NiCuGa₂ in Pnma / DFT-r2SCAN / abs(CQ) for Cu 11.4 MHz / position of the highest-frequency peak in the copper NQR spectrum 6.26 MHz
LiV₂Se₄ in C2/m / DFT-r2SCAN / abs(CQ) for V 3.79 MHz / position of the highest-frequency peak in the vanadium NQR spectrum 0.746 MHz
SrMoNiP2 in I-4m2 / DFT-r2SCAN / abs(CQ) for Mo 1.93 MHz / position of the highest-frequency peak in the molybdenum NQR spectrum 0.580 MHz / zz component of the Ni electric-field-gradient tensor in its principal axis system 1.72 ×10²¹ V/m² / ηQ(Ni) 0.00 / abs(CQ) for Ni 6.74 MHz / position of the highest-frequency peak in the nickel NQR spectrum 3.37 MHz
Ti₂NbRh₂Al₅ in P4/mbm / DFT-r2SCAN / abs(CQ) for Nb 31.8 MHz / position of the highest-frequency peak in the niobium NQR spectrum 5.30 MHz / zz component of the Rh electric-field-gradient tensor in its principal axis system -2.06 ×10²¹ V/m² / ηQ(Rh) 0.58
Ge2As2Te5 in P-3m1 / r2SCAN+rVV10 / abs(CQ) for As 2.27 MHz / position of the highest-frequency peak in the arsenic NQR spectrum 1.13 MHz
RbNa₂AgO₂ in Pnnm / DFT-r2SCAN / abs(CQ) for Na 7.38 MHz / position of the highest-frequency peak in the sodium NQR spectrum 3.70 MHz / zz component of the Ag electric-field-gradient tensor in its principal axis system -26.3 ×10²¹ V/m² / ηQ(Ag) 0.02 / zz component of the O electric-field-gradient tensor in its principal axis system 8.49 ×10²¹ V/m² / ηQ(O) 0.15
Mg₂Co₃P in P6₃/mmc / DFT-r2SCAN / abs(CQ) for Co 21.9 MHz / position of the highest-frequency peak in the cobalt NQR spectrum 4.54 MHz / zz component of the P electric-field-gradient tensor in its principal axis system -2.73 ×10²¹ V/m² / ηQ(P) 0.00
BaCuInS₃ in Cmcm / DFT-r2SCAN / abs(CQ) for Cu 10.1 MHz / position of the highest-frequency peak in the copper NQR spectrum 5.30 MHz / zz component of the In electric-field-gradient tensor in its principal axis system 3.48 ×10²¹ V/m² / ηQ(In) 0.83 / abs(CQ) for In 65.0 MHz / position of the highest-frequency peak in the indium NQR spectrum 10.2 MHz
C₈H₁₅ClFNO₄ in P-1 / r2SCAN+rVV10 / abs(CQ) for Cl 4.67 MHz / position of the highest-frequency peak in the chlorine NQR spectrum 2.55 MHz / zz component of the F electric-field-gradient tensor in its principal axis system 29.1 ×10²¹ V/m² / ηQ(F) 0.02
rruffite (Ca₂Cu(AsO₄)₂·2H₂O) / r2SCAN+U / abs(CQ) for Cu 98.8 MHz / position of the highest-frequency peak in the copper NQR spectrum 49.8 MHz / zz component of the As electric-field-gradient tensor in its principal axis system 4.93 ×10²¹ V/m² / ηQ(As) 0.40 / abs(CQ) for As 37.1 MHz / position of the highest-frequency peak in the arsenic NQR spectrum 19.0 MHz
Rb₂LiCrBr₆ in P-3m1 / r2SCAN+U+rVV10 / abs(CQ) for Li 0.026 MHz / position of the highest-frequency peak in the lithium NQR spectrum 0.013 MHz / zz component of the Cr electric-field-gradient tensor in its principal axis system -0.021 ×10²¹ V/m² / ηQ(Cr) 0.20 / abs(CQ) for Cr 0.075 MHz / position of the highest-frequency peak in the chromium NQR spectrum 0.038 MHz
NaSrAmWO₆ in Cm / DFT-r2SCAN / abs(CQ) for Sr 55.9 MHz / position of the highest-frequency peak in the strontium NQR spectrum 8.92 MHz / zz component of the W electric-field-gradient tensor in its principal axis system -8.12 ×10²¹ V/m² / ηQ(W) 0.14